{"formula": "Sr2GeS4", "sg": "P2_1/m", "xc": "GW (G0W0 from r2SCAN)", "computed band gap [eV]": 4.18}
{"formula": "Hf3Mo2Zn", "sg": "Cmmm", "xc": "r2SCAN", "computed band gap [eV]": 0.00}
{"formula": "Li3Ti4PdPt3In3Sn", "sg": "R3m", "xc": "HSE06", "computed band gap [eV]": 1.09}
{"formula": "Zr4Pt4SnGeSi2", "sg": "Pm", "case": "+1.2% uniaxial strain along [001]", "xc": "evGW@r2SCAN", "computed band gap [eV]": 1.52}
{"formula": "SrO2", "sg": "Cmcm", "case": "biaxial ε_∥ = -1%, (001) plane", "xc": "r2SCAN+D3(BJ)", "computed band gap [eV]": 3.08}
{"formula": "MnPt3", "sg": "Pm-3m", "case": "in the MnFe3 lattice", "xc": "PBEsol", "computed band gap [eV]": 0.00}
{"formula": "MgAl2Te2S2", "sg": "R-3m", "xc": "r2SCAN+rVV10", "computed band gap [eV]": 2.68}
{"formula": "TiPtS2Se2", "sg": "P-3m1", "case": "in the TiSnS2Se2 lattice", "xc": "rVV10", "remark": "doubtful: the gap is so narrow that the bands may be crossed or inverted", "computed band gap [eV]": 0.10}